Q: What does r2SCAN give for Mg8In2Ga (Immm, No. 71)?
A: The energy above hull is 31 meV/atom, the cohesive energy is 2.03 eV/atom, the states at Fermi level is 0.31 per eV per atom, the unenhanced Sommerfeld coefficient is 7.9 mJ/(mol K²) and the density is 3.38 g/cm³.